Computed values

Zr2MgO5 in Cmcm, No. 63 (temperature: 600) was studied in HSE06 hybrid DFT, where its c-axis lattice thermal conductivity at 600 K from the Boltzmann transport equation with HSE06 equals 4.86 W/m-K.